First-principles data

[r²SCAN] Cu₂Ge₃Pr₂ in Cmcm, orthorhombic (remark: 4f moments left out): total spin moment = 0.00 μB/formula unit
[r²SCAN+rVV10] F₇NbSc in Imma, orthorhombic: total spin moment = 0.00 μB/formula unit
[r²SCAN+rVV10] Te₄Zr in P4/mcc, tetragonal: total spin moment = 0.00 μB/formula unit
[r²SCAN] HfN₂U in I4₁/amd, tetragonal (remark: the magnetic order is undecided): total spin moment = 1.75 μB/formula unit
[r²SCAN+U] FeO₆Sr₂Tc in I4/m, tetragonal: total spin moment = 3.0 μB/formula unit
[r²SCAN] Mn2FeSi in F-43m (remark: not the ground state): total spin moment = 7.97 μB/formula unit
[r²SCAN+rVV10] MnRb₂Sc₂Te₆ in C2/m, monoclinic: total spin moment = 3.03 μB/formula unit
[r²SCAN] delafossite LuAgO2 in R-3m: total spin moment = 0.00 μB/formula unit
[r²SCAN] AgInS2 in R3m: total spin moment = 0.00 μB/formula unit
[r²SCAN+rVV10] Ca₅MgO₆ in C2/m, monoclinic: total spin moment = 0.00 μB/formula unit
[r²SCAN] scheelite-type HfSiO4 in I41/a: total spin moment = 0.00 μB/formula unit
[GGA-PBEsol] C₂TaU in R-3m, rhombohedral: total spin moment = 0.00 μB/formula unit